[r2SCAN with HSE06 band edges] tetragonal Zn3MgS4 [I-42m, no. 121], nitrogen on the sulfur site, growth conditions giving the lowest defect formation energy (remark: further charges may be stable): E_form at the VBM (q = +2) = 2.81 eV, E_form at the VBM (q = +1) = 2.99 eV, E_form at the VBM (q = 0) = 2.68 eV, E_form at the VBM (q = -1) = 3.45 eV
[r2SCAN+rVV10 with HSE06 band edges] triclinic TeSe [P1, no. 1], chlorine on the selenium site, Wyckoff 1a (0.5, 0.23, 0.68), at the chemical potential limit that most favors the defect (remark: further charges may be stable): E_form at the VBM (q = +1) = 0.40 eV, E_form at the VBM (q = 0) = 1.04 eV
[r2SCAN with HSE06 band edges] orthorhombic CdMg2S3 [Fdd2, no. 43], cadmium-site vacancy, growth conditions giving the lowest defect formation energy (remark: further charges may be stable): E_form at the VBM (q = -2) = 6.07 eV
[r2SCAN with HSE06 band edges] CaZn2As2 [P-3m1], Yb on Ca's site, in the growth that favours it most: E_form at the VBM (q = +1) = -0.76 eV, E_form at the VBM (q = 0) = 0.05 eV
[r2SCAN with HSE06 band edges] Ca4Nb2O9 [P21/c], interstitial Ca, in the growth that favours it most (remark: further charges may be stable): E_form at the VBM (q = +2) = -3.60 eV
[r2SCAN with HSE06 band edges] monoclinic V3IrO9 [C2/c, no. 15], iridium-site vacancy, growth conditions giving the lowest defect formation energy (remark: further charges may be stable): E_form at the VBM (q = -3) = 5.40 eV
[r2SCAN with HSE06 band edges] monoclinic Ga2Ag2SeS3 [C2, no. 5], silver on the gallium site, growth conditions giving the lowest defect formation energy (remark: further charges may be stable): E_form at the VBM (q = +2) = 2.06 eV, E_form at the VBM (q = +1) = 2.18 eV, E_form at the VBM (q = -1) = 2.19 eV, E_form at the VBM (q = -2) = 3.49 eV
[r2SCAN with HSE06 band edges] orthorhombic AlAgP2S6 [Fdd2, no. 43], fluorine on the sulfur site, Wyckoff site 16b, x = 0.03, y = 0.27, z = 0.66, growth conditions minimizing the defect formation energy: E_form at the VBM (q = +1) = 0.45 eV, E_form at the VBM (q = -1) = 3.17 eV
[r2SCAN with HSE06 band edges] WZ GaAs, samarium on the gallium site, growth conditions giving the lowest defect formation energy: E_form at the VBM (q = 0) = 2.46 eV, E_form at the VBM (q = -1) = 4.64 eV, E_form at the VBM (q = -2) = 6.01 eV
[r2SCAN with HSE06 band edges] trigonal BiB2O4F [P3_2, no. 145], hydrogen at an interstitial site, growth conditions giving the lowest defect formation energy (remark: further charges may be stable): E_form at the VBM (q = +1) = -1.89 eV, E_form at the VBM (q = 0) = 3.13 eV, E_form at the VBM (q = -1) = 6.29 eV
[r2SCAN with HSE06 band edges] rhombohedral MoTeO6 [R-3, no. 148], oxygen self-interstitial, at the chemical potentials of the host's decomposition phases: E_form at the VBM (q = +4) = -2.37 eV, E_form at the VBM (q = +3) = -1.73 eV, E_form at the VBM (q = +2) = -0.91 eV, E_form at the VBM (q = +1) = 0.55 eV, E_form at the VBM (q = 0) = 2.67 eV, E_form at the VBM (q = -1) = 6.25 eV
[r2SCAN with HSE06 band edges] orthorhombic NbMg2LaN4 [Pmn2_1, no. 31], oxygen on the nitrogen site, Wyckoff site 4b, x = 0.22, y = 0.66, z = 0.61, growth conditions minimizing the defect formation energy (remark: further charges may be stable): E_form at the VBM (q = +1) = -1.45 eV, E_form at the VBM (q = 0) = 1.52 eV, E_form at the VBM (q = -1) = 5.16 eV
[r2SCAN with HSE06 band edges] rutile MgF2 [P42/mnm], Y on Mg's site, in the growth that favours it most (remark: further charges may be stable): E_form at the VBM (q = +1) = -5.85 eV
[r2SCAN with HSE06 band edges] monoclinic CuBi2SbO6 [P2_1/c, no. 14], bismuth-site vacancy, growth conditions giving the lowest defect formation energy (remark: further charges may be stable): E_form at the VBM (q = -2) = 2.93 eV, E_form at the VBM (q = -3) = 4.66 eV
[r2SCAN+rVV10 with HSE06 band edges] tetragonal Sn2HgMgAs4 [I-4, no. 82], carbon on the arsenic site, growth conditions giving the lowest defect formation energy: E_form at the VBM (q = 0) = 3.34 eV, E_form at the VBM (q = -1) = 3.35 eV
[r2SCAN with HSE06 band edges] BeZnSi2As4 [I-4], Li on Be's site, in the growth that favours it most: E_form at the VBM (q = 0) = 1.07 eV, E_form at the VBM (q = -1) = 1.12 eV
[r2SCAN+rVV10 with HSE06 band edges] Hf3ZrS8 [R-3m], F on S's site, site 18h at 0.17 0.83 0.09, in the growth that favours it most: E_form at the VBM (q = +1) = -0.59 eV, E_form at the VBM (q = 0) = 1.09 eV
[r2SCAN+rVV10 with HSE06 band edges] tetragonal LiRb5O2Te [P4/mmm, no. 123], tellurium-site vacancy, growth conditions giving the lowest defect formation energy (remark: further charges may be stable): E_form at the VBM (q = +2) = -1.78 eV, E_form at the VBM (q = +1) = -1.21 eV
[r2SCAN+rVV10 with HSE06 band edges] Zn2Sn2As3P [C2], Li on Zn's site, in the growth that favours it most: E_form at the VBM (q = 0) = 0.87 eV, E_form at the VBM (q = -1) = 0.89 eV
[r2SCAN with HSE06 band edges] chalcopyrite AlAgS2, sulfur self-interstitial, growth conditions giving the lowest defect formation energy: E_form at the VBM (q = +2) = 0.86 eV, E_form at the VBM (q = +1) = 1.06 eV, E_form at the VBM (q = 0) = 1.72 eV, E_form at the VBM (q = -1) = 4.29 eV, E_form at the VBM (q = -2) = 6.62 eV
[r2SCAN with HSE06 band edges] monoclinic ZnCu2SiTeS3 [Cm, no. 8], silicon-site vacancy, growth conditions giving the lowest defect formation energy (remark: further charges may be stable): E_form at the VBM (q = +2) = 2.64 eV, E_form at the VBM (q = +1) = 2.92 eV, E_form at the VBM (q = 0) = 3.49 eV, E_form at the VBM (q = -3) = 6.16 eV, E_form at the VBM (q = -4) = 8.15 eV
[r2SCAN with HSE06 band edges] Ca2Sb2O7 [Imma], interstitial Sb, in the growth that favours it most (remark: further charges may be stable): E_form at the VBM (q = +5) = -5.08 eV, E_form at the VBM (q = +4) = -3.72 eV, E_form at the VBM (q = +3) = -2.85 eV, E_form at the VBM (q = +2) = -0.07 eV, E_form at the VBM (q = +1) = 3.32 eV, E_form at the VBM (q = 0) = 7.09 eV
[r2SCAN with HSE06 band edges] skutterudite CoAs3, oxygen on the arsenic site, growth conditions giving the lowest defect formation energy (remark: further charges may be stable): E_form at the VBM (q = +1) = 2.33 eV, E_form at the VBM (q = 0) = 2.02 eV, E_form at the VBM (q = -1) = 2.48 eV
[r2SCAN+rVV10 with HSE06 band edges] Mg2In2Se5 [P-3m1], In on Se's site, site 2d at 1/3 2/3 0.4, in the growth that favours it most (remark: further charges may be stable): E_form at the VBM (q = +1) = 1.82 eV, E_form at the VBM (q = 0) = 2.74 eV, E_form at the VBM (q = -1) = 3.75 eV, E_form at the VBM (q = -2) = 5.48 eV, E_form at the VBM (q = -3) = 7.36 eV